Simulation summary

* rhombohedral PuGd6O12 in No. 148: r2SCAN+U electrons per atom (filled shells, Pu 5f) 4.7, band centre from the valence band top (filled shells, Pu 5f) -1.94 eV, electrons per atom (filled shells, O 2p) 4.8, band centre from the valence band top (filled shells, O 2p) -2.07 eV